Calculated properties

At the DFT (r2SCAN) level, CdMgSe2 (R-3m) shows an E − E(P-6m2) of -15.43 meV/atom.

According to DFT (r2SCAN), SnAuBa (Pmmm) (remark: doubtful: it includes the strain energy of another functional's geometry) has an E − E(P-6m2) of 32.52 meV/atom.